compound, space group, theory, remark, result
amorphous Zn0.38Sn0.32In0.3O1.47, -, r2SCAN+rVV10, a learned potential made the glass, volumetric mass density 6.440 g/cm^3; modulus of elasticity 109.409 GPa; average cation coordination number 5.236; average nearest-neighbor bond length 2.077 Å; formation energy relative to the pure elements -1.713 eV/atom
amorphous Y0.39Hf0.38La0.23O0.76N0.62, -, r2SCAN+rVV10, a learned potential made the glass, volumetric mass density 6.921 g/cm^3; modulus of elasticity 102.241 GPa; average cation coordination number 5.542; average nearest-neighbor bond length 2.283 Å; formation energy relative to the pure elements -2.768 eV/atom
amorphous As29Ge15S46Te10, -, r2SCAN+rVV10, a learned potential made the glass, volumetric mass density 3.541 g/cm^3; modulus of elasticity 19.270 GPa; average coordination number Z 2.587; average nearest-neighbor bond length 2.349 Å; formation energy relative to the pure elements -0.110 eV/atom
Rb2PbZnS4, #121, DFT (r2SCAN), -, ρ_calc 4.38 g/cm^3; energy above the convex hull of competing phases 89 meV atom⁻¹; cohesive energy Ec 3.08 eV/atom
Au4Cd, I4/m, DFT (r2SCAN), -, ρ_calc 16.66 g/cm^3; energy above the convex hull of competing phases 1 meV atom⁻¹; cohesive energy Ec 3.08 eV/atom; total density of states (TDOS) at EF 0.27 per eV per atom
amorphous Cu44Zr29Ni16B11, -, DFT (r2SCAN), a learned potential made the glass, density d 7.69 g/cm^3
SmTl, #123, r2SCAN+rVV10, -, ρ_calc 10.62 g/cm^3; energy above the convex hull of competing phases -19 meV atom⁻¹; total density of states (TDOS) at EF 0.58 per eV per atom
Zr2TiO3, #189, r2SCAN+U, -, ρ_calc 6.36 g/cm^3
Zr4FeNi, #123, DFT (r2SCAN), -, ρ_calc 7.158 g/cm^3; mean nearest-neighbour distance 2.785 Å; unit cell dimension a 3.245 Å; lattice constant c 10.56 Å; mean distance between the zirconium site and the 14 closest atoms 3.106 Å
Sb2S, #164, vdW-DF-cx, -, ρ_calc 5.78 g/cm^3; energy above the convex hull of competing phases 48 meV atom⁻¹; total density of states (TDOS) at EF 0.05 per eV per atom
Hf4TlGaPbN2, P3m1, DFT (r2SCAN), -, ρ_calc 12.85 g/cm^3; energy above the convex hull of competing phases 181 meV atom⁻¹; cohesive energy Ec 5.63 eV/atom; total density of states (TDOS) at EF 0.31 per eV per atom
Sr3SiO5, #130, DFT (r2SCAN), -, ρ_calc 4.72 g/cm^3; cohesive energy Ec 5.91 eV/atom